First-principles data

| formula | symmetry | method | result |
|---|---|---|---|
| V2CrPd | P4/mmm, #123 | DFT (r2SCAN) | interband imaginary permittivity ε″ at 0.5 eV 85; interband imaginary permittivity ε″ at 0.75 eV 50; interband imaginary permittivity ε″ at 1 eV 41; interband imaginary permittivity ε″ at 1.25 eV 34; interband imaginary permittivity ε″ at 1.5 eV 27; interband imaginary permittivity ε″ at 2 eV 23 |
| CaRuPd2Ga4 | R-3m | DFT (r2SCAN) | interband imaginary permittivity ε″ at 3 eV 9.1; interband imaginary permittivity ε″ at 5 eV 7.3 |